Computed values

We ran PBEsol on NbTaLa2N4O2 (Pm) and found that its volume of the conventional unit cell is 131.2 Å³, its number of formula units Z is 1 and its volume per atom is 13.12 Å³.
When NbRbCl6 (R-3) is calculated with PET-OMAD-S (machine-learned potential), the unit-cell volume (hexagonal axes, Z = 3) is 665.1 Å³.
When ZnCdHgTe3 (P3m1) is calculated with PBE+D3(BJ), the cell volume (6 atoms) is 197.9 Å³ and the volume per atom is 32.99 Å³.
When CoWTi2 (Cmmm) is calculated with r2SCAN, the cell volume (8 atoms) is 117.1 Å³.